At the DFT-PBEsol level, CsCl-type rubidium iodide [Pm-3m, #221] shows a unit cell volume (Z = 1) of 82.65 Å³.